DFT results

Sr2LuAsO6 (space group Fm-3m, No. 225) by AM05 => m_e* 0.37 m₀
Tl2CdZnF6 (space group P4/mmm) by optB88-vdW => m_e* 0.54 m₀
MgAg2ZrSe4 (space group I-42m, No. 121) by LAK => m_e* 1.13 m₀
C14H12N2S4 (space group P-1) by r2SCAN+D4 (remark: doubtful) => m_e* 2.12 m₀
C30H44N2O4 (space group P-1) by r2SCAN+rVV10 => m_e* 30.00 m₀
LiLa2AuO2Te2 (space group P-4m2, No. 115) by r2SCAN meta-GGA => m_e* 2.87 m₀
C15H14BrNO2 (space group P-1, No. 2) by r2SCAN+rVV10 => m_e* 2.00 m₀
KGdPo2 (space group R-3m) by r2SCAN+rVV10 => m_e* 0.81 m₀
C17H15N3 (space group P-1, No. 2) by r2SCAN+rVV10 => m_e* 3.90 m₀
Cs6PbF8 (space group R-3, No. 148) by r2SCAN meta-GGA => m_e* 1.40 m₀
BeHgZn2Te4 (space group I-4) by DFT (PBEsol) => m_e* 0.09 m₀
PbZrV2O8 (space group P-3m1) by r2SCAN meta-GGA => m_e* 1.60 m₀
selenium monosulfide (space group P1, No. 1) by rev-vdW-DF2 (remark: doubtful: it relaxed to a cell whose proportions differ from the given one's by over 8%) => m_e* 0.26 m₀
Ac2UNpO8 (space group P-1, No. 2) by r2SCAN meta-GGA => m_e* 30.00 m₀
CsZrSe2F (space group P2_1/m, No. 11) by r2SCAN+rVV10 => m_e* 0.96 m₀
MgHgSe2 (space group I-42d, No. 122) by r2SCAN+rVV10 => m_e* 0.15 m₀
Cs4CdIn2Cl12 (space group R-3m, No. 166), lattice fixed to that of Cs4CdBi2Cl12 by rSCAN => m_e* 0.40 m₀
C4H10Cl2N10Zn (space group C2/c, No. 15) by r2SCAN+rVV10 => m_e* 19.00 m₀
Nb4Ir4Ga2BiSb (space group I-4, No. 82), [110]–[001] shear strain: +6.75% by HSE06 hybrid DFT (remark: doubtful) => m_e* 0.29 m₀
HfTiS4 (space group P-3m1, No. 164), 1:1 superlattice by rVV10 (remark: doubtful: the gap is so narrow that the bands may be inverted) => m_e* 0.84 m₀
Al2Ga2S5Se (space group C2, No. 5), biaxially strained by +1.5% in the (001) plane by HSE06 hybrid DFT (remark: doubtful) => m_e* 0.14 m₀
Sr2Ga2Si2PN5 (space group P1, No. 1) by DFT (PBEsol) => m_e* 0.40 m₀
GaGe2P (space group I-42d) by r2SCAN+SOC => m_e* 0.15 m₀
Sr2CoTeO6 (space group P-1, No. 2) by r2SCAN+U => m_e* 0.43 m₀